La2MoO6 (space group No. 142), substitutional Pt impurity at the Mo site (Pt_Mo), sublattice concentration 1/4 by DFT (PBEsol) => ΔE_sub 9.21 eV
Y2IrTe (space group R3m) by r2SCAN+rVV10 => shear modulus G 34.6 GPa, modulus of elasticity 90.6 GPa, Poisson's ratio 0.31, ρ 7.83 g cm⁻³, inverse volume compressibility 78.7 GPa, universal anisotropy index A^U 0.35
NbRuSb half-Heusler by HSE06 hybrid DFT => clamped-ion dielectric permittivity ε(∞) 18.2, real part of the refractive index 4.27, double refraction 0.000, below-gap reflectance 0.385, electronic polarizability 11.9 Å³ per formula unit
(110)-oriented L12 InPt3 surface (space group No. 221), terminated by a half layer of PtIn, with 2 Pt beneath by r2SCAN meta-GGA => E_surf 1.70 J/m²
C4Mo2NbTa (space group No. 25) by vdW-DF3-opt1 => ΔHf -0.31 eV atom⁻¹
CsMnF4·2H2O (space group C2/c) by r2SCAN+U and HSE06 => clamped-ion dielectric permittivity ε(∞) 2.16, ionic dielectric constant ε_ion 2.86, real part of the refractive index 1.47, double refraction 0.052, below-gap reflectance 0.036, electronic polarizability 10.3 Å³ per formula unit
Fe7Ge3 (space group No. 12) by r2SCAN+rVV10 => elongation of the equilibrium crystal habit 1.03, flatness of the equilibrium crystal shape 1.104, surface area fraction of the dominant form on the equilibrium crystal shape 32 %, Wulff-shape surface energy Σγ_hkl A_hkl/ΣA_hkl 1.75 J/m², formation energy ΔEf for a 5 nm crystallite 0.147 eV atom⁻¹, equilibrium morphology sphericity 0.93
AsBa2PZn (space group No. 59) by HSE06 hybrid DFT => calculated electronic band gap 0.63 eV